First-principles data

Calculations on Pt2Ga5 [C2/c] with r²SCAN yield a calculated band gap including spin-orbit coupling of 0.00 eV. With r²SCAN, we obtain for Hf2NiRh [P21/m] a calculated band gap including spin-orbit coupling of 0.00 eV. Calculations on SnIn$_2$AgSr [I4mm] with r²SCAN yield a calculated band gap including spin-orbit coupling of 0.00 eV. With r²SCAN, we obtain for Pu$_2$TlF$_8$ [C2/m] a calculated band gap including spin-orbit coupling of 0.00 eV. With r2SCAN+rVV10, we obtain for Pb$_2$TlCsSb$_2$ [P$\bar{3}$m1] a calculated band gap including spin-orbit coupling of 0.00 eV. Calculations on the random-alloy phase of ZnGe$_x$Si$_{1-x}$As$_2$ (x = 0.25) [I$\bar{4}$2d] with HSE06 yield a calculated band gap including spin-orbit coupling of 1.70 eV. With r²SCAN, we obtain for PtRh$_2$La$_2$Si$_3$ [Amm2] a calculated band gap including spin-orbit coupling of 0.00 eV. Calculations on Pt$_3$Ni$_3$Nb$_2$ [R32] with r²SCAN yield a calculated band gap including spin-orbit coupling of 0.00 eV.